| Compound | Symmetry | Theory | Result |
|---|---|---|---|
| Cd$_{3}$Zn$_{2}$S$_{5}$ | C2 | HSE06 | unit cell volume (20 atoms) 461.9 Å³ |
| Mg$_{2}$TeSe | P$\bar{4}$m2 | PBEsol | unit cell volume 118.3 Å³; number of formula units Z 1 |